{"compound": "V₃Pd/AlGaN₂(0001) interface", "method": "r2SCAN with HSE06 band edges", "remark": "this method failed its lab check", "Schottky barrier Φ_n [eV]": 0.80, "Schottky barrier Φ_p [eV]": 3.38}
{"compound": "tetragonal Na₃PS₄", "space_group": "P4̄2₁c", "method": "r²SCAN", "dE_g/dP [meV/GPa]": -51.9, "calculated band gap volume deformation potential [eV]": 1.38, "calculated a_V (lowest direct gap) [eV]": 1.38, "bulk modulus [GPa]": 26.7}
{"compound": "Mn₂RuPt₉", "space_group": "P4/mmm", "method": "r²SCAN", "manganese 3d occupation number per atom": 5.5, "occupied Mn 3d band center relative to the Fermi level [eV]": -2.88, "ruthenium 4d occupation number per atom": 7.0, "occupied Ru 4d band center relative to the Fermi level [eV]": -3.22, "platinum 5d occupation number per atom": 9.0, "occupied Pt 5d band center relative to the Fermi level [eV]": -3.51}
{"compound": "alpha-Ti", "space_group": "P6₃/mmc", "system": "-0.5% axial strain in the [112̄0] direction", "method": "AM05", "frequency of the lowest Γ-point optical mode (negative values denote imaginary frequencies) [cm⁻¹]": 126.9}
{"compound": "β-Ga₂O₃", "system": "defect pair of aluminum substituting for gallium and sulfur substituting for oxygen", "method": "r²SCAN", "transition level ε(+2/0) measured from the VBM [eV]": 0.67}
{"compound": "Al₂Te₃", "space_group": "Imm2", "method": "r²SCAN", "bulk modulus B_0 [GPa]": 26}
{"compound": "K₂ZnCl₄", "space_group": "Pna2₁", "method": "r2SCAN+rVV10", "nearest-neighbour bond length d(Zn–Cl) [Å]": 2.23, "nearest-neighbour bond length d(K–Cl) [Å]": 3.08}
{"compound": "Hg₃TeSe₂", "space_group": "Cmc2₁", "system": "-2% axial strain in the [001] direction", "method": "Stillinger-Weber (force field)", "cell volume per atom [Å³ per atom]": 30}
{"compound": "Fr₂Se₂", "space_group": "Immm", "method": "r2SCAN+rVV10", "average partial charge on francium by Bader partitioning [e]": 0.79, "average partial charge on selenium by Bader partitioning [e]": -0.79}
{"compound": "YCo₄Si₆", "space_group": "I4̄2m", "method": "r²SCAN", "color coordinate L*": 74, "CIELAB red-green coordinate a*": -1, "b* value": -2, "C*": 2}
{"compound": "Cd₂HfO₄", "space_group": "C2/m", "method": "WC", "calculated direct band gap [eV]": 1.741}
{"compound": "Sc₂Pt₃CuSi₄", "space_group": "P4̄m2", "method": "r²SCAN", "reflectance dip wavelength [nm]": 550, "reflectivity at the dip [%]": 41}
{"compound": "Pd4AuTe8", "space_group": "R-3m", "method": "r2SCAN+rVV10", "plasma energy [eV]": 3.63, "square root of the mean-square Fermi velocity [×10⁵ m/s]": 5.32, "ρ_0 × λ [×10⁻¹⁶ Ω m²]": 21.0, "minimum unscreened plasma frequency [eV]": 3.63, "maximum plasma energy ħω_p [eV]": 3.65, "electrical resistivity times electron mean free path (ρ·λ) for transport along the best axis [×10⁻¹⁶ Ω m²]": 20.6}
{"compound": "CsH2PO2", "space_group": "Pnma", "system": "holes", "method": "HSE06 with spin–orbit coupling", "remark": "The holes are so heavy that they may hop rather than move in bands, which the calculation assumes", "S (600 K, doping 1e+18 cm⁻³) [μV K⁻¹]": 797, "S (600 K, doping 1e+19 cm⁻³) [μV K⁻¹]": 599, "S (600 K, doping 1e+20 cm⁻³) [μV K⁻¹]": 400, "S (600 K, doping 1e+21 cm⁻³) [μV K⁻¹]": 199}
{"compound": "Sr₃CaHf₄O₁₂", "space_group": "Pm", "system": "calcium monovacancy", "method": "HSE06", "transition level ε(+2/+1) measured from the VBM [eV]": 0.32, "transition level ε(+2/+1) measured down from the CBM [eV]": 5.59}
{"compound": "CaMgP₂O₇", "space_group": "P1̄", "system": "negative charge carriers (e⁻)", "method": "r2SCAN with spin–orbit coupling", "(PF/τ)_max (300 K) [×10¹⁰ W/(m K² s)]": 2.9, "(PF/τ)_max (600 K) [×10¹⁰ W/(m K² s)]": 8.1, "(PF/τ)_max (900 K) [×10¹⁰ W/(m K² s)]": 14}
{"compound": "V₄N", "space_group": "Pm3̄m", "method": "HSE06", "remark": "without LO-TO splitting", "top zone-centre optical mode [cm⁻¹]": 731}
{"compound": "RaIn₄Se₇", "space_group": "P3₁", "method": "r²SCAN", "cell volume per atom [Å³ per atom]": 32}
{"compound": "Ca3PbF2", "space_group": "Cmcm", "method": "r2SCAN shifted to the HSE06 gap", "long-wavelength index of refraction": 3.31, "electronic contribution to the dielectric constant": 10.9, "refractive index n (λ = 589 nm)": 3.26, "birefringence in the long-wavelength limit": 0.597, "birefringence at a wavelength of 589 nm": 1.586, "lowest photon energy with direct absorption coefficient α_dir ≥ 1 μm⁻¹ [eV]": 1.32}
{"compound": "Co₂As₂O₇", "space_group": "C2/m", "system": "P = 15 GPa", "method": "PBEsol+DMFT", "maximum PM-phase persistent d-shell moment [Bohr magnetons]": 2.869, "maximum instantaneous local moment of a d shell [Bohr magnetons]": 2.894}
{"compound": "ReAu₁₁Bi₆Sb₁₂Te₆", "space_group": "P3̄", "method": "r²SCAN", "cell volume per atom [Å³ per atom]": 26}
{"compound": "Mg3In4", "space_group": "Cmmm", "method": "r²SCAN", "spectral width of the hyperbolic regime [eV]": 0.00, "average interband ε₂ between 800 and 2500 nm": 51}
{"compound": "Ca₀.₅Sr₀.₅MoO₄", "space_group": "I4₁/a", "system": "random-alloy phase", "method": "r²SCAN", "E_mix [meV atom⁻¹]": 6.1, "ΔH_mix/[x(1 − x)] [eV per shared site]": 0.146, "density [g/cm3]": 4.49, "deviation from Vegard's law, (V − V_Vegard)/V_Vegard [%]": 0.1}
{"compound": "cubic double perovskite Ba₂ZnUO₆", "method": "r2SCAN with spin–orbit coupling", "thermopower of the undoped material at 900 K assuming DOS-proportional scattering [μV K⁻¹]": 958}
{"compound": "Sc₂Ga₂Al", "space_group": "P4/mbm", "method": "r²SCAN", "distance between nearest gallium atoms [Å]": 2.48, "nearest-neighbour bond length d(Ga–Al) [Å]": 2.63, "nearest-neighbour bond length d(Sc–Ga) [Å]": 2.79}
{"compound": "ScY₃Ga₂N₆", "space_group": "P3m1", "method": "PBEsol", "frequency of the lowest Γ-point optical mode (negative values denote imaginary frequencies) [cm⁻¹]": 56.20}
{"compound": "BaPtIn₂", "space_group": "Cmcm", "method": "the Boltzmann equation for a metal (on r2SCAN's electron-phonon coupling, with PBEsol's spin-orbit correction)", "electron MFP at 300 K (r²SCAN, incl. SOC correction if any) [nm]": 7.5, "ρ_ph(300 K) [micro-ohm cm]": 33.43, "r2SCAN square-wire resistivity ρ (w = 8 nm, T = 300 K, any SOC correction included) [micro-ohm cm]": 52.5, "electron Drude lifetime τ_D at T = 300 K from r2SCAN, with spin–orbit correction if any [fs]": 11.5, "ratio of worst-direction to best-direction resistivity in r2SCAN, after any SOC correction": 1.39, "r2SCAN electron-phonon resistivity at 300 K in the lowest-resistivity direction, including any SOC correction [micro-ohm cm]": 29.12}
{"compound": "CrTeI", "space_group": "Pmmn", "method": "r2SCAN+rVV10", "remark": "metallic, and in good metals electrons carry most of the heat", "B/G ratio": 1.40, "v_l [km/s]": 2.94, "speed of sound (transverse waves) [km/s]": 1.78, "average speed of sound [km/s]": 1.97, "Debye temperature θ_D [K]": 188, "κ_min [W m⁻¹ K⁻¹]": 0.37}
{"compound": "Sr₂Ca₂Mg", "space_group": "I4/mmm", "method": "r²SCAN", "average partial charge on strontium by Bader partitioning [e]": 1.03, "average partial charge on calcium by Bader partitioning [e]": -0.26, "average partial charge on magnesium by Bader partitioning [e]": -1.55}
{"compound": "CaMgGe", "space_group": "P6̄2m", "method": "r2SCAN with spin–orbit coupling", "remark": "The undoped crystal's own electrons and holes change the coefficient by 10 μV/K or more up to 10¹⁸ per cm³ at 300 K, up to 10¹⁹ at 600 K and up to 10²⁰ at 900 K, and the second set's often at heavier doping and lower temperature too. Those values, of which some even have their sign reversed, hang on the gap, and on giving electrons and holes the same relaxation time. r2SCAN usually makes a gap too narrow. HSE06 gives these bands a gap of 0.24 eV", "intrinsic carrier concentration at 300 K [per cm³]": 5e+17, "intrinsic carrier concentration at 600 K [per cm³]": 3.8e+18, "intrinsic carrier concentration at 900 K [per cm³]": 1.3e+19}
{"compound": "InSnS₂", "space_group": "P1̄", "method": "r2SCAN+rVV10", "average partial charge on indium by Bader partitioning [e]": 1.02, "average partial charge on tin by Bader partitioning [e]": 0.97, "average partial charge on sulfur by Bader partitioning [e]": -1.00}
{"compound": "AgNiSnS4", "space_group": "Imma", "method": "r²SCAN", "modulus of rigidity [GPa]": 21.6, "elastic modulus [GPa]": 59.4, "Poisson's coefficient ν": 0.38, "density [g/cm3]": 4.96, "bulk modulus [GPa]": 78.8, "elastic anisotropy (universal index)": 3.4}